Calculated properties

K2ZrH6 (space group Ama2) by r2SCAN => cell volume 474.1 Å³, number of atoms in the cell 36
Ba4 N1 P7 Ti4 (space group I-42m, No. 121) by MACE-MPA-0 (machine-learned potential) => conventional cell volume (32 atoms) 782.7 Å³